DFT results

Pu3KCs4O12 (space group Immm); r²SCAN; effective electron mass in the c direction 2.8 m₀; effective electron mass in the a direction 2.9 m₀; electron effective mass me* along the b direction 3.1 m₀
AgSnO5As (space group C2/c), Al_{Sn} defect; r2SCAN with HSE06 band edges (remark: further charges may be stable); (0/-) defect level above the top of the valence band 1.27 eV; (0/-) defect level below the bottom of the conduction band 1.03 eV
La3CuSnS7 (space group P63); r²SCAN (remark: signs depend on the cell's orientation); piezoelectric tensor component e14 0.02 C/m²; piezoelectric tensor component e15 0.13 C/m²; piezoelectric tensor component e31 0.40 C/m²; piezoelectric tensor component e33 -1.48 C/m²
ordered K0.5Na0.5TaO3 (space group Fm-3m), under biaxial strain of -3% in the (001) plane; GGA-PBEsol (remark: without LO-TO splitting); highest optical phonon frequency at Γ 1047 cm^-1
Hf2Sc2C3 (space group C2/m); r²SCAN; bare Drude plasma energy 2.46 eV; minimum unscreened plasma energy over polarizations 1.91 eV; position of the lowest plasmon resonance 19.24 eV; solar-weighted absorptance of an optically thick sample 57 %; visible light transmittance of a 10 nm film 38 %; hyperbolic bandwidth 0.00 eV
Y3NiB7 (space group Cmcm); r²SCAN; bare Drude plasma energy 2.58 eV; minimum unscreened plasma energy over polarizations 1.84 eV; position of the lowest plasmon resonance 17.98 eV; solar-weighted absorptance of an optically thick sample 53 %; visible light transmittance of a 10 nm film 33 %; hyperbolic bandwidth 0.00 eV
Bi4V2O11 (space group Cm); r²SCAN; energy separation ΔE to the next valence band 0.34 eV
titanium-copper-boron metallic glass (57 at.% Ti, 33 at.% Cu and 10 at.% B); r²SCAN (remark: a learned potential made the glass); mass density ρm 5.790 g/cc; mean coordination 12.073; average bond length 2.708 Å; per-atom formation energy -0.067 eV per atom
ZnMn2V (space group P4/mmm); r²SCAN; Vzz at the V nucleus 2.18 ×10²¹ V/m²; asymmetry parameter η of the V EFG tensor 0.00; modulus of the vanadium nuclear quadrupole coupling e²Qq/h 2.75 MHz; highest-frequency V NQR line 0.588 MHz; Vzz at the Mn nucleus -1.92 ×10²¹ V/m²; asymmetry parameter η of the Mn EFG tensor 0.00
FeCu2SiS4 (space group I-42m); r²SCAN; average phonon frequency of the Cu atoms 122 cm^-1; average phonon frequency of the Fe atoms 168 cm^-1; average phonon frequency of the Si atoms 374 cm^-1; average phonon frequency of the S atoms 284 cm^-1
Cu2NiLa2 (space group C2/m); r²SCAN; 3d-projected electron count per Cu site in the occupied bands 9.7; EF-referenced center of mass of the occupied Cu 3d partial DOS -3.24 eV
A15 trivanadium silicide, (110) face, Si-terminated, with V beneath and, on the other side, V-terminated, with V and V beneath; r²SCAN; mean specific surface energy 2.65 J m-2; directionally averaged mean tensile surface stress f 2.1 N/m
C12H24N10O8Zn (space group P-1); r2SCAN+rVV10 shifted to the HSE06 gap; refractive index at 589 nm for light polarized at 45° to b 1.50; refractive index at 589 nm for light polarized nearly perpendicular to the ab plane 1.79; index of refraction at 26° to the a-axis for a wavelength of 589 nm 1.94
cadmium(II) telluride; r2SCAN+rVV10; energy above hull (E_hull) 0.0 meV/atom; E_coh per atom 2.43 eV per atom; mass per unit volume 5.75 g/cc; formation energy per atom including spin-orbit coupling -0.509 eV per atom [experiment: cohesive energy = 2.08 eV per atom (β, 298 K), density = 5.854 g/cm³ (zincblende), formation enthalpy = -102.6 kJ/mol (298 K)]
C24H18Cu2I2N4O3 (space group C2); r2SCAN+rVV10; modulus of the iodine nuclear quadrupole coupling e²Qq/h 437 MHz; highest-frequency I NQR line 122 MHz
ScAsS (space group P3m1); r²SCAN; formation enthalpy -1.47 eV per atom
GaYLa (space group P4/nmm); r²SCAN; V/N 29.6 A^3/atom
CAsO3 (space group R-3m); r2SCAN+D3(BJ)-ATM; formation enthalpy -0.94 eV per atom
Sn4H8N2S2 (space group C2/c), -2% biaxial strain in the (001) plane; rVV10; V/N 15.9 A^3/atom
monolayer SnSe2 on Pt(100); r2SCAN+rVV10 (remark: the sheet didn't stay whole); unrelaxed work of separation W_sep 3.465 J m-2; vertical separation dz at the interface 1.862 Å; contact work function 5.823 eV; E_vac(with sheet) − E_vac(without sheet) -0.583 eV
ordered Cd0.6Zn0.4Se0.2Te0.8 (space group F222), Sb_{Te} defect (next to 2 Cd and 2 Zn), 1 out of 12; PET-OMat-S+D3(BJ) (machine-learned potential); substitutional energy 1.35 eV
Ca2SnO4(101)/GdVO4(110) junction; r2SCAN+rVV10 with HSE06 band edges (remark: 4f levels left out); VBO (Ca2SnO4 relative to GdVO4) 0.462 eV; CBO (Ca2SnO4 relative to GdVO4) 0.477 eV
CuSc4C2Sb (space group P-6m2); r²SCAN; density of states at the Fermi level with spin-orbit coupling 0.35 per eV per atom
Ba3AuP8F48 (space group Fmm2), (010) face; r²SCAN; surface ionization energy 6.65 eV
Mo2Si (space group I4/mcm), (211) face; r²SCAN; WF 4.48 eV
Pt3Te8 (space group R-3); r2SCAN+rVV10; 5d-projected electron count per Pt site in the occupied bands 8.9; EF-referenced center of mass of the occupied Pt 5d partial DOS -4.19 eV; 5s-projected electron count per Te site in the occupied bands 1.9; EF-referenced center of mass of the occupied Te 5s partial DOS -11.98 eV; 5p-projected electron count per Te site in the occupied bands 4.0; EF-referenced center of mass of the occupied Te 5p partial DOS -3.93 eV
ordered Mg0.5Hg0.25Cd0.25S (space group I-42m); r2SCAN+rVV10; κL along a at 300 K (BTE, r2SCAN) 4.33 W/(m·K); κ_lat,b (300 K, BTE, r2SCAN) 4.33 W/(m·K); lattice thermal conductivity κL in the c direction at 300 K from the phonon BTE with the r2SCAN functional 1.90 W/(m·K); κ-weighted median phonon MFP (r2SCAN, BTE, 300 K) 14.4 nm; Tr(κL)/3 of the isotopically pure material at 300 K (BTE, r2SCAN functional) 3.58 W/(m·K); relative weight of four-phonon processes in the scattering of heat-conducting phonons at 300 K (r2SCAN Boltzmann transport) 25.2 %
ordered Na0.5Li0.5NbO2 (space group P-3m1); r²SCAN; energy above hull (E_hull) 3 meV/atom; E_coh per atom 5.89 eV per atom; mass per unit volume 5.69 g/cc
ZnZr2Sb3 (space group P-4m2); r²SCAN; average interband ε₂ between 800 and 2500 nm 25
Ba2MnH6P4O16 (space group P2_1/c); r2SCAN+U; energy above hull (E_hull) 0.0 meV/atom; mass per unit volume 3.61 g/cc
HoMnGe (space group Pnma); r²SCAN; Mn–Ge nearest-neighbor distance 2.60 Å; Ho–Ge nearest-neighbor distance 2.96 Å
MnAg2KBr6 (space group P1); r2SCAN+U+rVV10; spacing between the uppermost valence band and the next one of like spin 0.02 eV